Simulation summary

When GdNiO3 (space group R-3c, no. 167) is calculated with PBEsol+DMFT, the γ is 12.245 mJ/(mol K²).
When PdCu2Au3In3 (space group P-62m, no. 189) is calculated with r2SCAN, the energy above hull (E_hull) is 106 meV/atom, the cohesive energy is 3.42 eV/atom, the electronic DOS g(E_F) is 0.36 per eV per atom, the Sommerfeld parameter γ from the bare DOS at E_F is 7.56 mJ/(mol K²), the D_calc is 12.48 g cm⁻³ and the formation energy E_f calculated with spin–orbit coupling (SOC) is -0.164 eV/atom.